First-principles data

| crystal | symmetry | functional | remark | HSE06-calculated average altermagnetic (AM) splitting of opposite-spin bands [eV] |
|---|---|---|---|---|
| GdMoO₃ | Pnma | HSE06 | - | 0.016 |
| Li₃FeN₂ | I-42d | HSE06 | - | 0.046 |
| MoBr₃ | R-3c | a study of an altermagnet's splitting in HSE06 (with r²SCAN+rVV10's k-mesh correction) | from a coarse k-mesh | 0.045 |